Formula & Symmetry & Case & Theory & Remark & Result \\
\hline
ordered Ga$_{0.2}$Al$_{0.8}$P & I$\bar{4}$ & biaxial ε$_{∥}$ = +1.6%, (001) plane & DFT (r2SCAN) & - & lowest optical phonon at the zone centre (negative if imaginary) 148.8 cm⁻¹; mean lattice thermal conductivity at 300 K 41.70 W/(m K); lattice thermal conductivity across the c axis at 300 K 42.46 W/(m K); lattice thermal conductivity along the c axis at 300 K 40.17 W/(m K); mean lattice thermal conductivity at 300 K with a single isotope of each element 42.64 W/(m K) \\
phosphorene/BiI$_{3}$ heterobilayer & - & - & r2SCAN+rVV10 & - & binding energy 12.84 meV/Å²; spacing 3.637 Å; interface dipole 0.052 eV \\
SrMgAsH & P4/nmm & temperature: 300 & Boltzmann equation in PET-MAD, on a structure that the potential relaxed and DFT didn't & - & share of the lattice thermal conductivity that is tunnelling between modes at 300 K by the Boltzmann equation in a learned potential 1.35 %; share of the heat-carrying phonons' scattering that is by four-phonon collisions at 300 K by the Boltzmann equation in a learned potential 9.2 %; free path beyond which half of the heat is carried at 300 K by the Boltzmann equation in a learned potential 16.9 nm; lattice thermal conductivity along a at 300 K by the Boltzmann equation in a learned potential 8.94 W/(m K); lattice thermal conductivity along b at 300 K by the Boltzmann equation in a learned potential 8.94 W/(m K); lattice thermal conductivity along c at 300 K by the Boltzmann equation in a learned potential 2.42 W/(m K) \\
MgZn$_{3}$S$_{2}$Te$_{2}$ & R3m & - & DFT-LDA & - & bulk modulus 59 GPa \\
LiGe$_{2}$N$_{3}$ & Cmc2$_{1}$ & - & DFT (r2SCAN) & - & band gap's slope at 300 K (by vibrations at a fixed lattice) -0.63 meV/K; band gap's zero point shift (by vibrations at a fixed lattice) -345 meV; band gap's shift at 300 K (by vibrations at a fixed lattice) -442 meV \\
Nb$_{2}$P$_{4}$O$_{15}$ & P2$_{1}$ & electrons as charge carriers & r2SCAN+SOC & The electrons are so heavy that they may hop rather than move in bands, which the calculation assumes & Seebeck coefficient at 300 K (doping 1e+18 per cm³) -666 μV/K; Seebeck coefficient at 300 K (doping 1e+19 per cm³) -468 μV/K; Seebeck coefficient at 300 K (doping 1e+20 per cm³) -269 μV/K; Seebeck coefficient at 300 K (doping 1e+21 per cm³) -68 μV/K \\
MgI$_{2}$/CdPSe$_{3}$ heterobilayer & - & - & HSE06 with r2SCAN's spin-orbit shift & - & calculated lower sheet's gap 2.37 eV; calculated upper sheet's gap 4.25 eV \\
La4PS3 & I4/mmm & - & r2SCAN+rVV10 & - & states at the Fermi level 0.46 per eV per atom \\